Calculated properties

We ran r2SCAN+SOC on mobile holes (h⁺) in Au1 Cl1 Te2 (space group Cmcm) (remark: The undoped crystal's own electrons and holes change the coefficient by 10 μV/K or more up to 10²⁰ per cm³ at 300 K, up to 10²⁰ at 600 K and up to 10²⁰ at 900 K, and the second set's often at heavier doping and lower temperature too. Those values, of which some even have their sign reversed, hang on the overlap, and on giving electrons and holes the same relaxation time. r2SCAN can close a real gap. HSE06 gives these bands no gap) and found that its Seebeck coefficient at 300 K (doping 1e+18 per cm³) is -3 μV/K, its Seebeck coefficient at 300 K (doping 1e+19 per cm³) is -2 μV/K and its Seebeck coefficient at 300 K (doping 1e+21 per cm³) is 16 μV/K.
We ran HSE06+SOC on holes in 2H-CuGaO2 (space group P63/mmc) and found that its Seebeck coefficient at 300 K (doping 1e+18 per cm³) is 817 μV/K, its Seebeck coefficient at 300 K (doping 1e+19 per cm³) is 619 μV/K, its Seebeck coefficient at 300 K (doping 1e+20 per cm³) is 420 μV/K and its Seebeck coefficient at 300 K (doping 1e+21 per cm³) is 220 μV/K.